First-principles data

[r2SCAN+rVV10] cubic SrY₆Te₈ [Fm-3m]: C11 = 142 GPa, C12 = 14.6 GPa, C44 = 21.0 GPa
[r2SCAN+rVV10] Y4Te3 [I-43d] (remark: metallic, and in good metals electrons carry most of the heat): K/μ = 1.97, longitudinal wave velocity = 4.36 km/s, transverse wave speed c_T = 2.40 km/s, mean acoustic wave velocity = 2.67 km/s, Debye characteristic temperature = 266 K, minimum lattice thermal conductivity κ_min = 0.57 W/m-K
[HSE] tetragonal Ba₄PBiO [I4mm], under +0.75% shear between [100] and [001]: calculated bandgap = 1.1 eV
[HSE06 + SOC] junction between Zn₀.₃₇₅Mg₀.₆₂₅S₀.₅₆₂₅Te₀.₄₃₇₅ and ZnS₀.₁₈₇₅Te₀.₈₁₂₅ on a (001) InP substrate: ΔE_c (ZnS₀.₁₈₇₅Te₀.₈₁₂₅ relative to Zn₀.₃₇₅Mg₀.₆₂₅S₀.₅₆₂₅Te₀.₄₃₇₅) = 0.102 eV, ΔE_v (Zn₀.₃₇₅Mg₀.₆₂₅S₀.₅₆₂₅Te₀.₄₃₇₅ relative to ZnS₀.₁₈₇₅Te₀.₈₁₂₅) = -0.725 eV, calculated band gap of Zn₀.₃₇₅Mg₀.₆₂₅S₀.₅₆₂₅Te₀.₄₃₇₅ = 2.492 eV, calculated band gap of ZnS₀.₁₈₇₅Te₀.₈₁₂₅ = 1.869 eV
[r2SCAN+rVV10] trigonal ErH₂Cl [P-3m1]: Er–H nearest-neighbor distance = 2.11 Å, Er–Cl nearest-neighbor distance = 2.73 Å
[r2SCAN with HSE06 band edges] tetragonal AlN [P4₂/mnm], native aluminum interstitial (Alᵢ): (3+/2+) thermodynamic transition level above the valence band edge = 3.75 eV, (3+/2+) thermodynamic transition level below the conduction band edge = 1.45 eV, (2+/+) thermodynamic transition level above the valence band edge = 3.92 eV, (2+/+) thermodynamic transition level below the conduction band edge = 1.28 eV, (+/0) thermodynamic transition level below the conduction band edge = 0.47 eV, (0/-) thermodynamic transition level above the valence band edge = 4.77 eV
[r²SCAN] NaScS2 [R-3m] (remark: without LO-TO splitting): ω_max(Γ) = 345 cm⁻¹
[r2SCAN+rVV10 with HSE06 band edges] CrN (100) [Fm-3m]/Ba₃TiS₅ (001) [I4/mcm] stack: ΔE_v (CrN relative to Ba₃TiS₅) = -0.35 eV, ΔE_c (CrN relative to Ba₃TiS₅) = -0.93 eV